{"compound": "LiSb4F13", "space_group": "I-4", "method": "DFT-r2SCAN", "conduction-band effective mass parallel to the ab plane [m_0]": 4.4, "electron effective mass along the c axis [m_0]": 1.1}
{"compound": "KClO2", "space_group": "Cmcm", "method": "DFT-r2SCAN", "electron effective mass along the a axis [m_0]": 0.84, "m_e*[010] [m_0]": 0.86, "electron effective mass along the c axis [m_0]": 5.5}
{"compound": "OPaRbS2", "space_group": "P2_1/m", "method": "r2SCAN+rVV10", "m_e*[010] [m_0]": 17, "electron effective mass at 3° from the c axis [m_0]": 19}
{"compound": "C2H4AlCl4Cu", "space_group": "Pna2_1", "method": "r2SCAN+rVV10", "electron effective mass along the c axis [m_0]": 2.5, "electron effective mass along the a axis [m_0]": 2.6, "m_e*[010] [m_0]": 4.6}
{"compound": "NaPbYBr6", "space_group": "P-31c", "method": "r2SCAN+rVV10", "conduction-band effective mass parallel to the ab plane [m_0]": 1.2, "electron effective mass along the c axis [m_0]": 0.78}
{"compound": "Cs5O4Sc", "space_group": "Pmmn", "method": "r2SCAN+rVV10", "electron effective mass along the a axis [m_0]": 0.47, "m_e*[010] [m_0]": 0.77, "electron effective mass along the c axis [m_0]": 0.82}
{"compound": "Fr2AmF8", "space_group": "I4/mmm", "method": "DFT-r2SCAN", "conduction-band effective mass parallel to the ab plane [m_0]": 19, "electron effective mass along the c axis [m_0]": 16}
{"compound": "F7PSr", "space_group": "P-1", "method": "DFT-r2SCAN", "effective electron mass along a direction 36° from [010] [m_0]": 0.55, "electron effective mass m_e* at 36° from the (001) normal [m_0]": 0.63, "conduction-band effective mass 6° off the bc-plane normal [m_0]": 0.69}
{"compound": "Cl6NaRb2Ti", "space_group": "C2/m", "method": "r2SCAN+U+rVV10", "m_e*[010] [m_0]": 3.8}
{"compound": "CuNbO3", "space_group": "C2/m", "method": "DFT-r2SCAN", "m_e*[010] [m_0]": 1.5, "effective electron mass at 33° to the a direction [m_0]": 8.0, "electron effective mass m_e* at 33° from the (001) normal [m_0]": 50}
{"compound": "C14H12Br4", "space_group": "P-1", "method": "r2SCAN+rVV10", "electron effective mass at 7° from [101] [m_0]": 0.76, "conduction-band effective mass 22° off the bc-plane normal [m_0]": 1.1, "effective electron mass along a direction 18° from [010] [m_0]": 2.3}
{"compound": "ClLa3O8Si2", "space_group": "C2/c", "method": "DFT-r2SCAN", "m_e*[010] [m_0]": 24}
{"compound": "Rb2STe3Y2", "space_group": "P3m1", "method": "r2SCAN+rVV10", "conduction-band effective mass parallel to the ab plane [m_0]": 0.47, "electron effective mass along the c axis [m_0]": 0.80}
{"compound": "Cl9Cs3Mg2Sn", "space_group": "P-3m1", "method": "r2SCAN+rVV10", "conduction-band effective mass parallel to the ab plane [m_0]": 0.40, "electron effective mass along the c axis [m_0]": 0.71}
{"compound": "CeNa2P2", "space_group": "P-3m1", "method": "DFT-r2SCAN", "conduction-band effective mass parallel to the ab plane [m_0]": 41, "electron effective mass along the c axis [m_0]": 38}
{"compound": "CuEr2KS4", "space_group": "Cmcm", "method": "DFT-r2SCAN", "electron effective mass along the a axis [m_0]": 0.30, "m_e*[010] [m_0]": 0.99, "electron effective mass along the c axis [m_0]": 2.8}